{"compound": "AlCo5", "space_group": "P-62m, hexagonal", "system": "8 GPa", "method": "PBEsol+DMFT", "Sommerfeld coefficient γ [mJ/(mol K²)]": 55.266}